With r²SCAN, we obtain for calcium iodide (P42/mnm) a volume of the unit cell of 257.7 Å³, a number of formula units Z of 2 and a volume per atom of 42.95 Å³. Calculations on Li2Ca2MgSiN4 (C2/m) with r²SCAN yield a volume of the unit cell of 459.2 Å³ and a number of atoms in the cell of 40. Calculations on LiMgSb (P63mc) with r2SCAN+rVV10 yield a volume of the unit cell (Z = 2) of 144.3 Å³. With vdW-DF-cx, we obtain for calcium hydride iodide (P4/nmm) a volume of the unit cell (6 atoms) of 137.1 Å³. With SevenNet-0 (machine-learned potential), we obtain for ordered HfTiHgAl0.5Ga0.5 (Pmm2) a volume of the unit cell (16 atoms) of 294.1 Å³. With GAM, we obtain for Sc5Ga4 (C2/m) a volume of the unit cell (Z = 2) of 355.8 Å³. Calculations on RuOs3 (P63/mmc) with r²SCAN yield a volume of the unit cell (Z = 2) of 111.0 Å³. With r²SCAN, we obtain for V5Al4 (I4/mmm) a volume of the unit cell of 255.6 Å³, a number of formula units Z of 2 and a volume per atom of 14.20 Å³. Calculations on Sr4NiRe2O12 (R-3m) with r²SCAN yield a volume of the unit cell (hexagonal axes, 57 atoms) of 705.1 Å³. Calculations on DyMoO4Br (P-1) with r²SCAN yield a volume of the unit cell of 493.1 Å³ and a number of atoms in the cell of 28. With PBEsol, we obtain for Hf4Pt3Au (Pm) a volume of the unit cell of 148.9 Å³ and a number of atoms in the cell of 8. Calculations on BiSbSeTe2 (C2/m) with LDA yield a volume of the unit cell (20 atoms) of 602.5 Å³ and a volume per atom of 30.12 Å³. With HSE06, we obtain for CuNi5Ag6Al4 (Fmm2) a volume of the unit cell (64 atoms) of 898.0 Å³. With PBEsol, we obtain for ordered InAs0.25Sb0.75 (Fmm2) a volume of the unit cell (32 atoms) of 1055 Å³. Calculations on ZrNiAuAl (P-3m1) with PBEsol yield a volume of the unit cell (8 atoms) of 129.8 Å³ and a volume per atom of 16.22 Å³. With LDA, we obtain for MoRu (Pmma) a volume of the unit cell (4 atoms) of 56.41 Å³. Calculations on SrCaIrO4 (I4mm) with MACE-MPA-0 (machine-learned potential) yield a volume of the unit cell of 191.2 Å³ and a number of formula units Z of 2. With r²SCAN, we obtain for GdAl2Si2C4 (P-3m1) a volume of the unit cell (Z = 1) of 104.5 Å³ and a volume per atom of 11.61 Å³. With r²SCAN, we obtain for SrPdF4 (I4/mcm) a volume of the unit cell of 362.4 Å³ and a number of formula units Z of 4. Calculations on Ta4V5Cr3 (P-6m2) with r²SCAN yield a volume of the unit cell of 173.5 Å³, a number of atoms in the cell of 12 and a volume per atom of 14.46 Å³. With r2SCAN+rVV10, we obtain for Zr2Ga (P63/mmc) a volume of the unit cell of 118.6 Å³, a number of atoms in the cell of 6 and a volume per atom of 19.76 Å³. Calculations on Ti4PdCu (P4/mmm) with PET-OMat-S (machine-learned potential) yield a volume of the unit cell (Z = 1) of 94.94 Å³ and a volume per atom of 15.82 Å³. Calculations on O3-NaScO2 (R-3m) with PBEsol yield a volume of the unit cell (hexagonal axes) of 138.8 Å³ and a number of atoms in the cell of 12. With r²SCAN, we obtain for LiSc2O3 (Immm) a volume of the unit cell (Z = 2) of 123.1 Å³ and a volume per atom of 10.26 Å³.